{"formula": "Ru2ThGeSi", "sg": "I4mm, No. 107", "xc": "r2SCAN meta-GGA", "quadrupole coupling size (Ru) [MHz]": 19.8, "highest NQR line (Ru) [MHz]": 5.46, "field gradient Vzz (Ge) [×10²¹ V/m²]": 4.12, "field gradient's asymmetry (Ge)": 0.00, "quadrupole coupling size (Ge) [MHz]": 19.5, "highest NQR line (Ge) [MHz]": 3.25}
{"formula": "CaGeN", "sg": "P4/nmm, No. 129", "xc": "r2SCAN meta-GGA", "remark": "metallic, and in good metals electrons carry most of the heat", "electronic thermal conductivity by Wiedemann Franz at 300 K [W/(m K)]": 34, "bulk over shear modulus": 1.57, "longitudinal sound speed [km/s]": 6.10, "transverse sound speed [km/s]": 3.58, "mean sound speed [km/s]": 3.97, "Debye temperature [K]": 470, "minimum lattice thermal conductivity [W/(m K)]": 1.2}
{"formula": "Sr2Ti7O16", "sg": "R-3", "case": "electrons", "xc": "HSE06 + SOC", "remark": "The electrons are so heavy that they may hop rather than move in bands, which the calculation assumes", "Seebeck coefficient at 300 K (doping 1e+18 per cm³) [μV/K]": -817, "Seebeck coefficient at 300 K (doping 1e+19 per cm³) [μV/K]": -619, "Seebeck coefficient at 300 K (doping 1e+20 per cm³) [μV/K]": -420, "Seebeck coefficient at 300 K (doping 1e+21 per cm³) [μV/K]": -223}
{"formula": "Fm-3m Co2FeAl(100) on R-3m CuAlO2(01-12)", "xc": "r2SCAN+rVV10", "shortest distance across [Å]": 1.95, "interface dipole [eV]": 0.404}
{"formula": "CdZn5SiO8", "sg": "Immm, No. 71", "xc": "SevenNet-0 (machine-learned potential)", "volume [Å³/atom]": 11}
{"formula": "TiTbSi", "sg": "P4/nmm, No. 129", "case": "double counting: fixed, bands: pbesol, kelvin: 600", "xc": "PBEsol+DMFT at 600 K with a fixed double counting", "remark": "4f levels left out", "magnetic ions' share of the states at the poorer edge of the gap by DMFT, taken as 0 if there is no gap or a wide band sets it [%]": 0.00}
{"formula": "Ga2Na2OSe3", "sg": "C2, No. 5", "xc": "DFT (PBEsol)", "mean electron effective mass [m_e]": 0.22}
{"formula": "Ni2ReTi3", "sg": "P4/mmm, No. 123", "xc": "DFT (PBEsol)", "lowest optical phonon at the zone centre (negative if imaginary) [cm⁻¹]": 100.8}
{"formula": "hexagonal zirconium diboride (10-11) grown on fcc copper(111)", "xc": "r2SCAN+rVV10", "work of separation [J/m²]": 3.36, "shortest distance across [Å]": 2.11, "contact potential [eV]": -0.787}
{"formula": "Fe4NdSb12 skutterudite(110) surface", "case": "Sb termination above 2 Sb", "xc": "r2SCAN meta-GGA", "work function [eV]": 4.6}
{"formula": "Y2NS", "sg": "R3m, No. 160", "xc": "r2SCAN meta-GGA", "mean Bader charge (Y) [e]": 1.76, "mean Bader charge (N) [e]": -2.05, "mean Bader charge (S) [e]": -1.47}
{"formula": "SnZnY2O6", "sg": "C2/m, No. 12", "case": "at 7.5 GPa", "xc": "r2SCAN meta-GGA", "median energy of the optical transitions [eV]": 9.278}
{"formula": "isoferroplatinum (Pt3Fe)", "xc": "r2SCAN meta-GGA", "states at the Fermi level [per eV per atom]": 0.73}
{"formula": "I41/amd Zr9S2(001) on Fm-3m MgS(100)", "xc": "r2SCAN+rVV10", "remark": "this method failed a lab check: work of separation", "work of separation [J/m²]": 1.48}
{"formula": "MgK2GeSe4(100) surface", "sg": "I-42m, No. 121", "case": "11.9 Å film", "xc": "MACE-MPA-0 (machine-learned potential)", "surface energy [J/m2]": 0.2}
{"formula": "Sr3SbP", "sg": "Pnma", "xc": "r2SCAN+rVV10", "mean electron effective mass [m_e]": 0.27}
{"formula": "ZnAg2GeS3Te", "sg": "Cm, No. 8", "xc": "MACE-MPA-0+D3(BJ) (machine-learned potential)", "lowest optical phonon at the zone centre (negative if imaginary) [cm⁻¹]": 40.85}
{"formula": "GaAg2BSe4", "sg": "I-4, No. 82", "xc": "PBEsol+D3", "volume [Å³/atom]": 21}
{"formula": "NpFeCd2O6", "sg": "P-1, No. 2", "xc": "r2SCAN+U", "mean Bader charge (Cd) [e]": 1.32, "mean Bader charge (Fe) [e]": 1.55, "mean Bader charge (Np) [e]": 2.78, "mean Bader charge (O) [e]": -1.16}
{"formula": "Ca2PN3", "sg": "Cmce, No. 64", "xc": "r2SCAN meta-GGA", "mean phonon frequency (Ca) [cm-1]": 222, "mean phonon frequency (P) [cm-1]": 555, "mean phonon frequency (N) [cm-1]": 546}
{"formula": "Na2Si2O5", "sg": "I-4c2, No. 120", "xc": "r2SCAN meta-GGA", "mean surface energy of the equilibrium shape [J/m²]": 0.45, "share of the equilibrium shape on its main form of face [%]": 78, "flatness of the equilibrium shape": 1}
{"formula": "PdNiV", "sg": "C2/m, No. 12", "xc": "r2SCAN meta-GGA", "shear modulus [GPa]": 69.9, "Young's modulus [GPa]": 188, "Poisson ratio": 0.34, "density [g/cm³]": 9.37, "hydrostatic bulk modulus [GPa]": 192, "universal anisotropy index": 2.8}
{"formula": "PuCaNaBr6", "sg": "P-31c, No. 163", "xc": "r2SCAN+U", "energy above hull [meV/atom]": 5, "density [g/cm³]": 4.27}
{"formula": "MgNiAu6", "sg": "P4/mmm", "xc": "r2SCAN meta-GGA", "mean interband ε2 from 800 to 2500 nm": 39}